Simulation summary

At the r2SCAN+rVV10, against HSE06's band edges level, a H interstitial defect (H(i)) in rhombohedral boron monosulfide (BS) (#160) shows a donor ionisation energy (E_C − E_D) of 1.53 eV, an acceptor level above the VBM of 1.42 eV, a depth of the defect's deepest level from the nearer band edge of 1.42 eV and a ΔE_form(H_i, q = +1) at the VBM of 1.30 eV.